Simulation summary

InGaP2(100) [zincblende (110)] grown on RuIn3(101) by r2SCAN+rVV10 with HSE06 band edges -> VBO (InGaP2 relative to RuIn3) -0.38 eV, CBO (InGaP2 relative to RuIn3) 0.84 eV
ZnWO4(110) grown on CuBS2(101) by r2SCAN+rVV10 with HSE06 band edges -> VBO (ZnWO4 relative to CuBS2) -2.98 eV, CBO (ZnWO4 relative to CuBS2) -1.37 eV
monoclinic BiVO4(010) grown on CaMoO4(001) by r2SCAN+rVV10 with HSE06 band edges -> VBO (BiVO4 relative to CaMoO4) 0.929 eV, CBO (BiVO4 relative to CaMoO4) -0.752 eV
Pm-3m K3AuO(110) on F-43m InP(110) by r2SCAN+rVV10 with HSE06 band edges -> VBO (K3AuO relative to InP) 1.17 eV, CBO (K3AuO relative to InP) 1.19 eV
IrF3(10-11) grown on BaTe(100) by r2SCAN+rVV10 with HSE06 band edges -> VBO (IrF3 relative to BaTe) -0.498 eV, CBO (IrF3 relative to BaTe) 0.689 eV
hexagonal BN(0001) grown on CaCN2(01-12) by r2SCAN+rVV10 with HSE06 band edges -> VBO (BN relative to CaCN2) -1.25 eV, CBO (BN relative to CaCN2) -0.590 eV
KH(100) grown on TiO2(100) (P42/mnm) by r2SCAN+rVV10 with HSE06 band edges -> VBO (KH relative to TiO2) 2.43 eV, CBO (KH relative to TiO2) 3.56 eV
Bi4Ge3O12(100) grown on AlGa3N4(010) [wurtzite (11-20)] by r2SCAN+rVV10 with HSE06 band edges -> VBO (Bi4Ge3O12 relative to AlGa3N4) -0.823 eV